Simulation summary

HSE06 predicts that TiRh$_{2}$Zn in #123 has a unit-cell volume (Z = 1) of 55.62 Å³.
r2SCAN predicts that LaTbNi$_{2}$Si$_{4}$ in #38 has a conventional cell volume (Z = 2) of 275.2 Å³.
PBEsol predicts that Zr$_{6}$MnInBi in #174 has a cell volume V of 190.6 Å³ and a number of formula units Z of 1.
r2SCAN gives Ag$_{2}$Rh$_{5}$ in #139 a unit-cell volume (Z = 2) of 205.5 Å³.
RPBE gives LaYAl$_{2}$O$_{6}$ in #123 a unit cell volume (Z = 1) of 109.0 Å³.
LDA gives CuGaO$_{2}$ in #187 a unit cell volume (4 atoms) of 44.29 Å³.
r2SCAN+D3(BJ)-ATM gives Ga3N2P in P3m1 a conventional cell volume of 83.68 Å³ and a number of atoms in the cell of 6.
r2SCAN+D3(BJ) gives MgAl$_{2}$Se$_{4}$ in #166 a unit cell volume (hexagonal axes) of 500.6 Å³ and a number of formula units Z of 3.
r2SCAN+rVV10 predicts that Y2ZrN2S2 in Pnma has a unit-cell volume of 512.7 Å³, a number of formula units Z of 4 and a volume per atom of 18.31 Å³.
PET-OMAD-S (machine-learned potential) gives VHfTaC$_{3}$ in #156 a cell volume V of 254.1 Å³ and a number of formula units Z of 4.
PBEsol gives InGaSbP in Cm a unit-cell volume (24 atoms) of 639.0 Å³.
SevenNet-l3i5 (machine-learned potential) predicts that NaAl$_{2}$NbO$_{6}$ in #99 has a cell volume V (10 atoms) of 129.9 Å³ and a volume per atom of 12.99 Å³.